First-principles data

## RbMgCrBr6 in P312, no. 149, (11-20) surface, d_slab = 10.0 Å
r2SCAN+rVV10 results
magnetization M: 0.33 μ_B/atom

## double perovskite Ca3OsO6
r2SCAN results
magnetization M: 0.00 μ_B/atom

## 6H-perovskite Ba3ZnRu2O9
r2SCAN results
magnetization M: 0.00 μ_B/atom

## TcCo5Ga4 in P4/mmm, no. 123
r2SCAN results
magnetization M: 0.45 μ_B/atom

## EuCuSF in P4/nmm, no. 129, +1% uniaxial deformation along [001]
PBEsol results
magnetization M: 1.75 μ_B/atom

## MgVI4 in R-3m, +2.4% uniaxial strain along [11-20]
r2SCAN+rVV10 results
magnetization M: 0.50 μ_B/atom

## NaFeF4 in P21/c
r2SCAN+U results
magnetization M: 0.00 μ_B/atom

## PtCoSi in F-43m, no. 216, cell parameters taken from PtPdSi
SCAN results
magnetization M: 0.31 μ_B/atom

## KFe2SbO6 in R-3, no. 148
r2SCAN+U results
magnetization M: 0.00 μ_B/atom

## UFe2Zn20 in Fd-3m, no. 227
r2SCAN results
magnetization M: 0.06 μ_B/atom

## La2Rh3Ge in R-3m, no. 166
PBEsol results
magnetization M: 0.00 μ_B/atom

## Cu2NiO4 in C2/c
r2SCAN+U results
magnetization M: 0.00 μ_B/atom

## Cu3B7O13I in F-43c
r2SCAN results
magnetization M: 0.00 μ_B/atom

## Y3FeGa5 in P-62m, no. 189
SOGGA results
magnetization M: 0.15 μ_B/atom

## half-Heusler TiNiSb
optB86b-vdW results
magnetization M: 0.00 μ_B/atom

## Ga3SiCN3 in Pm, no. 6
r2SCAN results
magnetization M: 0.00 μ_B/atom

## Tl2InVCl6 in P-1, no. 2
r2SCAN+U+rVV10 results
magnetization M: 0.00 μ_B/atom

## KLi2VCl6 in R-3, no. 148
r2SCAN+U+rVV10 results
magnetization M: 0.20 μ_B/atom

## TiPdZn in Ama2, no. 40
r2SCAN results
magnetization M: 0.00 μ_B/atom

## La4FeSn in P-1, no. 2
r2SCAN results
magnetization M: 0.00 μ_B/atom

## HgNbI6 in C2/m, no. 12
r2SCAN+rVV10 results
magnetization M: 0.00 μ_B/atom

## SrMnP2O7 in P2_1/c, no. 14
r2SCAN+U results
magnetization M: 0.00 μ_B/atom

## CaLa9Sn2 in P4/mmm, no. 123
r2SCAN results
magnetization M: 0.00 μ_B/atom

## La2Ga2Sn in Cmcm, no. 63
r2SCAN results
magnetization M: 0.00 μ_B/atom